monolayer GeSe in contact with HfTe2 was studied in r²SCAN+rVV10 with HSE06 band edges (remark: this method failed a lab check: a barrier's change between two contacts, against spectra), where its n-type Schottky barrier equals 1.58 eV and its p-type Schottky barrier equals 0.294 eV. Within HSE06 hybrid DFT, MgTi2O4 (Fd-3m) ((110) biaxial strain, ε = +3%) is found to have a mean density of states in a window of roughly ±0.4 eV centred on EF of 0.324 states/eV per atom, a total energy per atom referenced to zero strain of 11.72 meV/atom and an average in-plane stress (tensile positive) of 6.242 GPa. CsTl6Bi2 (P4/mmm) was studied in r²SCAN+rVV10, where its EF-referenced center of mass of the occupied Bi 6s partial DOS equals -10.61 eV, its Bi 6p orbital occupancy per atom equals 3.4 and its EF-referenced center of mass of the occupied Bi 6p partial DOS equals -2.06 eV. Within r²SCAN+rVV10, Ba6PdIn (C2/m) is found to have a heat of formation of -0.23 eV/atom. Mo2RhB2 (Immm) was studied in r2SCAN meta-GGA, where its unscreened intraband plasma energy equals 4.33 eV, its smallest principal Drude plasma energy ħω_p equals 3.53 eV, its solar absorptance of an opaque sample equals 38 %, its luminous transmittance T_lum for a 10 nm thin film equals 15 %, its width of the hyperbolic region equals 0.00 eV and its interband ε2 averaged over 800–2500 nm equals 46. Within r²SCAN with HSE06 band edges, La on Ba's site in BaAl2O(BO3)2 (R32) (remark: further charges may be stable) is found to have a number of singly occupied orbitals in the +1 charge state of 0.00 and a number of singly occupied orbitals in the 0 charge state of 1. TiCl2F (Immm) was studied in HSE06 hybrid DFT, where its computed Eg (monolayer) equals 2.69 eV. V3Fe5Zn2 (I4/mmm) was studied in r2SCAN meta-GGA, where its net magnetization equals 0.00 μ_B/atom. Within r2SCAN meta-GGA, spinel zinc gallate is found to have a largest ωLO among the polar modes of 669 cm⁻¹. ordered Ga0.2In0.8N (Imm2) was studied in HSE06 hybrid DFT, where its heat of formation equals -0.01 eV/atom. Pb2Cd2HgSe5 (Cm) was studied in OFR2, where its computed E_gap equals 1.01 eV. Within HSE06 hybrid DFT, indium(III) telluride (P-3m1) is found to have a computed band gap with SOC of 0.00 eV. In experiments on In2Te3 (F-43m), the band gap is 1.2 eV. Within r2SCAN meta-GGA, Cs2RbRh3F12 (R-3m) is found to have a heat of formation of -2.28 eV/atom. The (11-20) surface of AgGaTe2 (R3m) (4.4 Å film) was studied in HSE06 hybrid DFT, where its CBM depth below vacuum equals 3.44 eV. La3RhIn3Sn2 (P-62m) was studied in r2SCAN meta-GGA, where its a equals 7.766 Å, its lattice parameter c equals 4.628 Å, its ρ_calc equals 7.567 g/cm^3 and its average nearest-neighbor distance equals 2.989 Å. The Te self-interstitial (Te_i) in ZnBeTe2 (Pmn21) was studied in r²SCAN+rVV10 with HSE06 band edges (remark: further charges may be stable), where its (0/+) defect level above the top of the valence band equals 0.30 eV, its (0/+) defect level below the bottom of the conduction band equals 2.32 eV, its (2−/0) defect level above the top of the valence band equals 2.28 eV and its (2−/0) defect level below the bottom of the conduction band equals 0.34 eV.